DFT results

MgVBe2 (P3m1, trigonal) | DFT-r2SCAN | volume of the conventional unit cell: 157.6 Å³ | number of formula units Z: 3
HgGa5 (P-6m2, hexagonal) | DFT (LDA) | volume of the conventional unit cell: 110.1 Å³ | number of atoms in the cell: 6
Lu2Nb2O7 (Fd-3m) | DFT-PBEsol | volume of the conventional unit cell: 1040 Å³ | number of atoms in the cell: 88 | volume per atom: 11.81 Å³
Ga4TeSeS2 (Pm) | DFT-PBE | volume of the conventional unit cell: 218.9 Å³ | number of atoms in the cell: 8 | volume per atom: 27.36 Å³